First-principles data

* La5YAg4 [P4/mmm]: HSE (remark: doubtful: it includes the strain energy of another functional's geometry) ΔEf -0.2 eV/atom